Computed values

Task: estimate the DFT (PBEsol) result for BaMg2Sb2 in I4/mmm.
Answer: S at 298.15 K 206.15 J/(mol K)

Task: estimate the PET-OMAD-S (machine-learned potential) result for TiAgAl2 in P-6m2.
Answer: S at 298.15 K 120.60 J/(mol K)

Task: estimate the DFT (r2SCAN) result for Zr<sub>2</sub>CN<sub>4</sub> in P-3m1.
Answer: S at 298.15 K 116.55 J/(mol K)

Task: estimate the DFT (PBEsol) result for the Ag-Cu-Al compound AgCu<sub>2</sub>Al in P-6m2.
Answer: S at 298.15 K 136.40 J/(mol K)

Task: estimate the PET-OMAD-S (machine-learned potential) result for trigonal BaSi<sub>2</sub> in P-3m1 (under 1 GPa pressure).
Answer: S at 298.15 K 95.52 J/(mol K)

Q: What does DFT (PBEsol) give for scandium indium gallium nitride (Sc<sub>2</sub>InGaN<sub>4</sub>) in R-3m?
A: The S at 298.15 K is 154.40 J/(mol K).

Task: estimate the DFT (PBEsol) result for scandium aluminum nitride (ScAlN<sub>2</sub>) in R3m.
Answer: S at 298.15 K 53.92 J/(mol K)

Q: What does DFT (PBEsol) give for hafnium tantalum carbide (HfTaC<sub>2</sub>) in P4/mmm?
A: The S at 298.15 K is 79.20 J/(mol K).

Q: What does DFT (r2SCAN) give for the V-Mo-Ru compound V<sub>2</sub>MoRu in P4/mmm?
A: The S at 298.15 K is 104.44 J/(mol K).

Task: estimate the DFT (PBEsol) result for lanthanum rhodium hydride (LaRhH<sub>6</sub>) in R-3m.
Answer: S at 298.15 K 106.40 J/(mol K)

Q: What does PET-OMAD-S (machine-learned potential) give for SrAl2C2 in P-3m1?
A: The S at 298.15 K is 88.00 J/(mol K).

Task: estimate the PET-OMAD-S (machine-learned potential) result for NiAs-type BiRh.
Answer: S at 298.15 K 85.28 J/(mol K)